DFT results

- Cd5ZnS4TeSe in Pm: vdW-DF unit cell volume 337.2 Å³, number of atoms in the cell 12
- Hg₃PbSe₄ in P4̄3m, no. 215: DFT (LDA) cell volume V 241.7 Å³, number of atoms in the cell 8
- MgAg2GeSe4 in C2: PET-MAD-S 1.6 (machine-learned potential) unit cell volume 413.0 Å³, number of atoms in the cell 16
- Ti4GaC2O in P-6m2: HISS volume of the conventional unit cell (Z = 1) 91.74 Å³